Crystal & Symmetry & System & Method & Remark & Result \\
\hline
Mg2Sc2Ti & I4/mmm & - & MVS & - & electronic density of states near the Fermi level (within about 0.2 eV) 0.598 states/eV per atom \\
Ge4PbS2SnTe4 & Cm & +3% biaxial strain in the (001) plane & PET-OMAD-S (machine-learned potential) & - & mean atomic volume 26.5 Å³ per atom \\
La24O48SbTi7 & Cm & - & HSE & the magnetic order is undecided & largest local moment 0.58 μB; Js 0.03 T; energy gain of the FM state over the most stable alternative spin configuration 0.0 meV per magnetic atom \\
As2O8ScTl3 & P-3m1 & - & r2SCAN shifted to the HSE06 gap & - & refractive index at 589 nm (E ⊥ c) 2.11; index of refraction for c-polarized light (589 nm) 2.09 \\
AgY5 & C2/m & - & r²SCAN & - & Js 0.079 T; Fermi-level spin polarization 22 % \\
ZrMnAl5 & P4/mmm & - & r²SCAN & - & volume-specific absorption cross-section σ_abs/V of a small sphere in H₂O (400–700 nm) 15 μm²/μm³; volume-specific absorption cross-section σ_abs/V of a small sphere in H₂O (700–1350 nm) 4.2 μm²/μm³ \\
Al3PtSc2 & P63/mmc & - & r²SCAN & - & mean Sc spin magnetic moment including the spin polarization it induces 0.52 μB \\
Br4EuK2 & Pbam & - & r2SCAN+rVV10 & - & Js 0.33 T \\
SSeSnSr & Pmm2 & - & r2SCAN + spin-orbit coupling & The undoped crystal's own electrons and holes change the coefficient by 10 μV/K or more up to 10¹⁸ per cm³ at 600 K and up to 10¹⁹ at 900 K, and the second set's often at heavier doping and lower temperature too. Those values hang on the gap, and on giving electrons and holes the same relaxation time. r2SCAN usually makes a gap too narrow. HSE06 gives these bands a gap of 0.47 eV & intrinsic conductivity per unit relaxation time (σ/τ) at T = 300 K 0.0019 ×10¹⁸ per Ω m s; intrinsic conductivity per unit relaxation time (σ/τ) at T = 600 K 0.12 ×10¹⁸ per Ω m s; intrinsic conductivity per unit relaxation time (σ/τ) at T = 900 K 0.65 ×10¹⁸ per Ω m s \\
CaMg9Zn2 & I41/amd & - & r²SCAN & - & L* 92; a* 0.00; yellowness (b*) -1; C*ab 1 \\
Cd3HgMg2S3Te3 & P31m & - & r2SCAN+SOC & - & ΔEf -0.77 eV/atom \\
BiClCrO4 & C2/m & - & r²SCAN & - & ⟨V_Bader⟩(Bi) 17.3 Å3; ⟨V_Bader⟩(Cr) 7.2 Å3; ⟨V_Bader⟩(Cl) 29.2 Å3; ⟨V_Bader⟩(O) 16.1 Å3 \\
interface between Cu(001) and Si-terminated La2SiO5(010) & - & - & r2SCAN+rVV10 with HSE06 band edges & - & electron Schottky barrier 2.18 eV \\
BiCs4La3S8 & R-3m & - & r2SCAN+rVV10 & - & occupied Bi 6s band center relative to the valence band maximum -9.38 eV; number of 6p electrons per bismuth atom in filled states 2.1; number of 3p electrons per sulfur atom in filled states 4.9; occupied S 3p band center relative to the valence band maximum -1.14 eV \\
layered perovskite Ca2Nb2O7 & P21 & CB electrons & r2SCAN + spin-orbit coupling & - & peak τ-scaled power factor σS²/τ at 300 K 4.6 ×10¹⁰ W/(m K² s); peak τ-scaled power factor σS²/τ at 600 K 12 ×10¹⁰ W/(m K² s); peak τ-scaled power factor σS²/τ at 900 K 15 ×10¹⁰ W/(m K² s) \\
AgTe5(201) surface & Cmcm & - & r2SCAN+rVV10 & - & γ_surf 0.39 J m-2 \\
Mg3LaSc2 & P4/mmm & - & r²SCAN & - & ΔEf -0.06 eV/atom \\
Ni2RuW & P4/mmm & - & r²SCAN & - & mean atomic volume 12.5 Å³ per atom \\
Ag3Pd3Sn2 & R3m & +6.75% shear strain between [0001] and [1-100] & GGA-PBEsol & - & theoretical electronic band gap 0.00 eV \\
Ti5Pt2C3 & R-3m & - & r²SCAN & - & ωp 3.88 eV; Fermi-surface rms average of vF 3.27 ×10⁵ m/s; resistivity–mean free path product (ρλ) 11.6 ×10⁻¹⁶ Ω m²; lowest free-carrier plasma energy 3.04 eV; largest principal plasma frequency 4.24 eV; resistivity–mean free path product along the best axis 9.85 ×10⁻¹⁶ Ω m² \\
Pd2SnS6 & P-3m1 & - & HSE & - & theoretical smallest direct band-gap energy Eg,dir 1.53 eV \\
Mn3Nb2Pt & R-3m & - & r2SCAN + spin-orbit coupling & - & niobium orbital moment m_orb for S ∥ a -0.001 μB; manganese orbital moment m_orb for S ∥ a 0.026 μB \\
AgMgZr & P4/nmm & - & r²SCAN & - & mean atomic volume 20.4 Å³ per atom \\
In4Ga2Bi & Cmmm & - & r²SCAN & - & EF-referenced center of mass of the occupied Ga 4p partial DOS -3.76 eV; number of 6s electrons per bismuth atom in filled states 1.8; EF-referenced center of mass of the occupied Bi 6s partial DOS -10.65 eV; number of 6p electrons per bismuth atom in filled states 3.1; EF-referenced center of mass of the occupied Bi 6p partial DOS -2.69 eV \\
La2Pd2Sn & P4/mbm & - & r²SCAN & - & number of 5s electrons per tin atom in filled states 1.4; EF-referenced center of mass of the occupied Sn 5s partial DOS -7.32 eV; number of 5p electrons per tin atom in filled states 2.8; EF-referenced center of mass of the occupied Sn 5p partial DOS -2.16 eV \\
C3Ca3Cl2 & Cmcm & - & r²SCAN & - & K/G 2.31; speed of longitudinal sound waves 6.21 km/s; transverse wave speed cT 3.25 km/s; Debye-averaged speed of sound 3.64 km/s; Debye temperature (ΘD) 410 K; minimum lattice thermal conductivity 1.0 W/mK \\
NiSn2Sr & Cmcm & - & r²SCAN & - & imaginary part of the interband dielectric function at 0.5 eV 42; imaginary part of the interband dielectric function at 0.75 eV 27; imaginary part of the interband dielectric function at 1 eV 19; imaginary part of the interband dielectric function at 1.25 eV 15; imaginary part of the interband dielectric function at 1.5 eV 14; imaginary part of the interband dielectric function at 2 eV 11 \\
Y3ScP4 & C2/m & - & r²SCAN & - & mean atomic volume 21.9 Å³ per atom \\
AlB5N4P2 & R3 & - & PET-OMAD-S (machine-learned potential) & - & mean atomic volume 8.9 Å³ per atom \\
AsBiIn2K2 & P4mm & - & r2SCAN+rVV10 & - & bulk modulus K 24 GPa \\
Cs2H2Te & C2/c & - & r2SCAN+rVV10 & - & hole eff. mass (13° from [10−1]) 2.6 m0; mh* (∥ b) 3.2 m0; hole eff. mass (15° from [101]) 3.5 m0 \\
InPS4 & I-4 & - & r²SCAN & - & ΔEf -0.49 eV/atom \\